- Al8Cu4Ca in I4/mmm, no. 139: DFT (r2SCAN) calcium phonon band centre 205 cm-1, copper phonon band centre 150 cm-1, aluminum phonon band centre 258 cm-1
- Ir2Ba4O9 in P-3m1, no. 164: DFT (r2SCAN) barium phonon band centre 99 cm-1, iridium phonon band centre 191 cm-1, oxygen phonon band centre 369 cm-1
- UBa2Li2S5 in C2/m, no. 12: DFT (r2SCAN) lithium phonon band centre 340 cm-1, barium phonon band centre 85 cm-1, uranium phonon band centre 101 cm-1, sulfur phonon band centre 205 cm-1
- GaBeCuSe3 in Cm, no. 8: DFT (r2SCAN) copper phonon band centre 125 cm-1, beryllium phonon band centre 441 cm-1, gallium phonon band centre 178 cm-1, selenium phonon band centre 166 cm-1
- CdBeGe2As4 in I-4, no. 82: DFT (r2SCAN) beryllium phonon band centre 426 cm-1, cadmium phonon band centre 113 cm-1, germanium phonon band centre 189 cm-1, arsenic phonon band centre 177 cm-1
- CrPdO2 in R-3m, no. 166: r2SCAN+U mean phonon frequency 384 cm-1, Debye temperature from the first moment of the phonon density of states 736 K, max. phononic bandgap width 28 cm-1, zero-point vibrational energy 71.4 meV per atom, cV(298 K) 0.385 J g⁻¹ K⁻¹
- 1T-cobalt ditelluride: r2SCAN+rVV10 cobalt phonon band centre 198 cm-1, tellurium phonon band centre 115 cm-1
- VFe2Si in Fm-3m, no. 225: DFT (r2SCAN) iron phonon band centre 232 cm-1, vanadium phonon band centre 258 cm-1, silicon phonon band centre 328 cm-1
- kesterite ZnAg2SiSe4: DFT (r2SCAN) silver phonon band centre 71 cm-1, zinc phonon band centre 140 cm-1, silicon phonon band centre 354 cm-1, selenium phonon band centre 153 cm-1
- Ba2Y2CuPtO8 in Pnma: DFT (r2SCAN) barium phonon band centre 101 cm-1, yttrium phonon band centre 199 cm-1, copper phonon band centre 203 cm-1, platinum phonon band centre 190 cm-1, oxygen phonon band centre 384 cm-1
- Sn2Al2Ba3 in Immm, no. 71: DFT (r2SCAN) barium phonon band centre 74 cm-1, aluminum phonon band centre 214 cm-1, tin phonon band centre 93 cm-1
- BaZnV2O7 (barium zinc divanadate) in P21/c, no. 14: DFT (r2SCAN) barium phonon band centre 87 cm-1, zinc phonon band centre 167 cm-1, vanadium phonon band centre 412 cm-1, oxygen phonon band centre 427 cm-1